| Compound | Symmetry | Case | Theory | Remark | Result |
|---|---|---|---|---|---|
| Au3 Ga4 Sr2 Zn1 | P-4m2 | - | PBEsol | - | lattice constant a 4.419 Å; unit cell dimension c 10.56 Å; theoretical density 8.941 g/cm^3; avg. NN distance rNN 2.733 Å |
| C15H13ClN2S | P-1 | - | r2SCAN+rVV10 | - | average Bader volume of C 10.1 Å³; average Bader volume of H 6.2 Å³; average Bader volume of N 13.1 Å³; average Bader volume of S 27.1 Å³; average Bader volume of Cl 31.2 Å³ |
| K2 O11 Sc1 U3 | C2/c | - | r2SCAN+U | - | electric field gradient Vzz at K 0.61 ×10²¹ V/m²; electric field gradient asymmetry η at the potassium nucleus 0.37; absolute value of the nuclear quadrupole coupling constant of potassium 0.893 MHz; position of the highest-frequency peak in the potassium NQR spectrum 0.456 MHz; electric field gradient Vzz at Sc -3.53 ×10²¹ V/m²; electric field gradient asymmetry η at the scandium nucleus 0.32 |
| Mo1 Se4 Tl2 | P31m | - | r²SCAN | - | theoretical density 6.47 g/cm^3; energy above the convex hull of competing phases 189 meV atom⁻¹; crystal binding energy relative to isolated atoms 3.19 eV atom⁻¹ |
| P-4m2 InGaSb2(001) [zincblende (100)] with a Fm-3m TiN(100) overlayer | - | - | r2SCAN+rVV10 | this method failed a lab check: work of separation | ideal work of separation 0.76 J/m^2 |
| Bi1 Pb3 Pt1 | P42/mnm | - | r2SCAN+rVV10 | - | real part of the dielectric function at 633 nm -11; imaginary permittivity ε″ at 633 nm 26 |
| Hf2SnF11 | Ibam | - | r²SCAN | - | ΔEf -3.54 eV atom⁻¹ |
| Cu1 Hf1 In1 S4 | Imma | Co_Hf defect | r2SCAN with HSE06 band edges | - | number of unpaired electrons in the -1 charge state 0.00; number of unpaired electrons in the -2 charge state 3 |
| Fe1 Mn1 Mo1 V4 W1 | Pmm2 | periodic 1/1 multilayer | PBEsol | - | ΔEf -0.15 eV atom⁻¹ |
| Ba6PdCu | P-31c | (10-11) surface, ending in Ba over Ba and Cu | r²SCAN | - | work function 2.29 eV |
| Nd1 O1 P1 Zn1 | R-3m | electrons as charge carriers | r2SCAN with spin–orbit coupling | - | Seebeck coefficient α for a doping density of 1e+18/cm³ at 300 K -604 μV/K; Seebeck coefficient α for a doping density of 1e+19/cm³ at 300 K -406 μV/K; Seebeck coefficient α for a doping density of 1e+20/cm³ at 300 K -212 μV/K; Seebeck coefficient α for a doping density of 1e+21/cm³ at 300 K -67 μV/K |
| La1 N1 Ni1 Zn1 | P4/nmm | - | r²SCAN | - | electric field gradient Vzz at N 0.14 ×10²¹ V/m²; electric field gradient asymmetry η at the nitrogen nucleus 0.00; absolute value of the nuclear quadrupole coupling constant of nitrogen 0.069 MHz; position of the highest-frequency peak in the nitrogen NQR spectrum 0.052 MHz |
| Ge4 Mg1 Pt3 Y2 | P-4m2 | - | r²SCAN | - | atomic volume 18.7 A^3/atom |
| Cu2MgSiSe2S2 | Fmm2 | P on Si's site, in the growth that favours it most | r2SCAN with HSE06 band edges | - | energy of formation for net charge +1 with the electron chemical potential at the VBM 0.64 eV; energy of formation for net charge 0 with the electron chemical potential at the VBM 2.00 eV; energy of formation for net charge -1 with the electron chemical potential at the VBM 3.61 eV; energy of formation for net charge -2 with the electron chemical potential at the VBM 6.05 eV; energy of formation for net charge -3 with the electron chemical potential at the VBM 8.70 eV |
| Ba1 Bi6 O20 P4 | P-1 | (010)-oriented surface, outermost layer a half-occupied layer of O, subsurface a half-occupied layer of O, P, a half-occupied layer of O and O, from the bulk band edges | HSE06 | - | surface ionization energy 9.47 eV |
| Nb1 O4 V1 | C2/m | (001)-oriented surface, t_film = 18.7 Å | HSE06 | - | surface ionization energy 5.53 eV |
| C14H6CrO6S | P-1 | - | r2SCAN+rVV10 shifted to the HSE06 gap | - | refractive index n at 6° from [100] (λ = 589 nm) 1.91; refractive index n for 589 nm light polarised at 43° to the c axis 2.11; refractive index n at 39° from [010] (λ = 589 nm) 3.10 |
| Ag2BeSiSe4 | I-4 | Al on Si's site, in the growth that favours it most | r2SCAN with HSE06 band edges | - | energy of formation for net charge 0 with the electron chemical potential at the VBM 0.90 eV; energy of formation for net charge -1 with the electron chemical potential at the VBM 1.09 eV |
| As3 Sb1 Se6 | P21/m | - | r2SCAN+rVV10 | - | K0 27 GPa |
| Cu1 S3 Sm1 Sr1 | Pnma | - | r²SCAN | - | Pugh's ratio B/G 1.70; longitudinal sound velocity vL 4.60 km/s; shear wave velocity 2.64 km/s; mean acoustic wave velocity 2.93 km/s; Debye temperature (ΘD) 309 K; amorphous limit of the lattice thermal conductivity 0.69 W/m·K |
| As1 Bi1 Te3 | P21/m | Mn_As defect | r2SCAN+rVV10, against HSE06's band edges | - | acceptor ionisation energy (EA − EV) 0.10 eV; trap depth of the deepest defect level, relative to the nearest band edge 0.10 eV |
| Fe1 Ga8 Sc2 | P4/mmm | - | r2SCAN with spin–orbit coupling | - | Fe orbital magnetic moment (spin quantization axis along a) 0.054 μB |
| Cs1 F1 H2 Sr1 | P4/mmm | with the lattice vectors of CsCaH2F | r²SCAN | - | avg. NN distance rNN 2.465 Å; mean distance between the strontium site and the 6 closest atoms 2.282 Å |
| In5 Ti4 V2 | P2/m | - | r²SCAN | - | modulus of elasticity in shear 55.5 GPa; Young's modulus of elasticity 139 GPa; Poisson's ratio (μ) 0.25; theoretical density 6.95 g/cm^3; bulk modulus B 94.3 GPa; universal elastic anisotropy index 0.49 |
| Ag1 Al2 F8 Na1 | P21/c | - | HSE06 | - | calculated min. direct gap 4.71 eV; calculated Eg (with SOC) 4.64 eV; theoretical density 3.82 g/cm^3; energy above the convex hull of competing phases 17 meV atom⁻¹ |
| Ba2Sn3O8 | C2/m | - | HSE06 | - | calculated band-gap energy 3.87 eV |
| H6 Hf1 K2 | P-62m | Na_K defect | HSE06 | - | (0/2+) defect level above the top of the valence band 1.23 eV; (0/2+) defect level below the bottom of the conduction band 3.66 eV |
| Ag5 Sb1 Te6 | C2/m | - | r2SCAN+rVV10 | - | ΔEf -0.05 eV atom⁻¹ |
| GeC (germanium carbide) | R-3m | -1% biaxial strain parallel to (0001) | PET-OMat-S (machine-learned potential) | - | E(ε) − E(0) 3.507 meV atom⁻¹; average of the two in-plane principal stresses (tension taken as positive) -4.631 GPa |
| Ba1 O6 Rh1 Sr2 | P21/c | - | r²SCAN | - | spacing between the uppermost valence band and the next one of like spin 0.00 eV |
| B2 TiRu | Pm-3m | - | vdW-DF3-opt2 | - | electronic density of states near the Fermi level (within about 0.2 eV) 0.262 states/eV per atom; average Fermi velocity 7.200 10⁵ m/s |
| Ba2 F9 Fr1 Ni2 | R3m | - | r2SCAN+U | - | hole effective density of states (Nv) at 300 K 2.8e+20 per cm³; spacing between the uppermost valence band and the next one of like spin 0.00 eV; ΔE to VB top of opposite spin 0.19 eV |